First-principles data

Calculations on Al2CS in P-4m2, no. 115 with r²SCAN yield a unit cell volume (Z = 1) of 60.65 Å³ and a volume per atom of 15.16 Å³. Calculations on MoY3Na4O8 in R-3m, no. 166 with r2SCAN+U yield a unit cell volume (hexagonal axes) of 636.0 Å³, a number of atoms in the cell of 48 and a volume per atom of 13.25 Å³. Calculations on CaCu5-type Ni5La in P6/mmm, no. 191 with vdW-DF yield a unit cell volume (Z = 1) of 90.07 Å³. With r2SCAN+rVV10, we obtain for Co2TaAs3 in Pn-3m, no. 224 a unit cell volume (12 atoms) of 184.6 Å³. Calculations on V4TaSi3 in I4/mcm, no. 140 with PET-OMAD-S (machine-learned potential) yield a unit cell volume of 430.3 Å³, a number of atoms in the cell of 32 and a volume per atom of 13.45 Å³. With SCAN, we obtain for Ga2AgMo in P4/mmm, no. 123 a unit cell volume (Z = 1) of 60.60 Å³. With r²SCAN, we obtain for Ni48Ag13Ge18 in P-3 a unit cell volume of 970.9 Å³ and a number of formula units Z of 1. Calculations on La2ScAlO6 in P4/mbm with GGA-PBEsol yield a unit cell volume (20 atoms) of 237.3 Å³ and a volume per atom of 11.86 Å³. With r²SCAN, we obtain for Be8WGe4Si3P16 in I-4, no. 82 a unit cell volume of 1108 Å³ and a number of atoms in the cell of 64. Calculations on K2SiN2 in Ibam, no. 72 with r²SCAN yield a unit cell volume of 329.4 Å³, a number of formula units Z of 4 and a volume per atom of 16.47 Å³. With GGA-PBE, we obtain for Al2NiTi in I4/mmm, no. 139 a unit cell volume of 113.6 Å³ and a number of formula units Z of 2. With r²SCAN, we obtain for ReSc6O12 in R-3, no. 148 a unit cell volume (hexagonal axes, 57 atoms) of 644.5 Å³ and a volume per atom of 11.31 Å³. Calculations on ZrPbCl6 in Pmma, no. 51 with optB88-vdW yield a unit cell volume of 447.2 Å³ and a number of atoms in the cell of 16. Calculations on MgLi2Br4 in Cmmm, no. 65 with r²SCAN yield a unit cell volume of 331.9 Å³ and a number of atoms in the cell of 14. Calculations on Ti3BBi in P63/mmc with r²SCAN yield a unit cell volume (Z = 2) of 162.1 Å³. With MACE-MPA-0 (machine-learned potential), we obtain for CaCs2Cl2I2 in I4/mmm, no. 139 a unit cell volume of 590.4 Å³ and a number of formula units Z of 2. With r²SCAN, we obtain for K2AcSbSe4 in P2/m a unit cell volume of 257.0 Å³, a number of atoms in the cell of 8 and a volume per atom of 32.13 Å³. With r2SCAN+rVV10, we obtain for SbN in Pnma, no. 62 a unit cell volume (Z = 4) of 151.3 Å³. With r2SCAN+D4, we obtain for CdBiO3 in P2_1/c, no. 14 a unit cell volume of 278.4 Å³ and a number of formula units Z of 4. Calculations on Sc4Sb2GeP in P-3m1, no. 164 with r²SCAN yield a unit cell volume (8 atoms) of 180.6 Å³ and a volume per atom of 22.58 Å³. With HSE, we obtain for Rb6As2TeSe3S4 in P21/m a unit cell volume of 1140 Å³, a number of formula units Z of 2 and a volume per atom of 35.62 Å³. Calculations on RuMn2O6 in P4_2/mnm, no. 136 with r²SCAN yield a unit cell volume of 174.2 Å³ and a number of atoms in the cell of 18. With r²SCAN, we obtain for SnGe15Si8 in P-42m, no. 111 a unit cell volume (Z = 1) of 533.5 Å³. With r²SCAN, we obtain for PdSrBr6 in R-3, no. 148 a unit cell volume (hexagonal axes) of 738.0 Å³ and a number of formula units Z of 3. Calculations on Sr3Ni2O6 in R-3c with r²SCAN yield a unit cell volume (hexagonal axes) of 836.9 Å³ and a number of atoms in the cell of 66. With GGA-PBE, we obtain for CuO2 in Cmcm a unit cell volume (Z = 4) of 115.9 Å³. With LDA, we obtain for α-quartz GeO2 a unit cell volume (Z = 3) of 116.2 Å³ and a volume per atom of 12.91 Å³. Calculations on ZnSiN2 in P3m1, no. 156 with GGA-PBEsol yield a unit cell volume (4 atoms) of 41.69 Å³. Calculations on Y3InO in Pm-3m with r²SCAN yield a unit cell volume (Z = 1) of 108.6 Å³. With r²SCAN, we obtain for Hf7N8 in P-1, no. 2 a unit cell volume of 182.4 Å³, a number of formula units Z of 1 and a volume per atom of 12.16 Å³. With r²SCAN, we obtain for GaHfIr2 in P4/mmm, no. 123 a unit cell volume (Z = 1) of 62.36 Å³. Calculations on Nb3B2 in P4/mbm, no. 127 with PET-MAD-S 1.6 (machine-learned potential) yield a unit cell volume of 127.2 Å³ and a number of atoms in the cell of 10.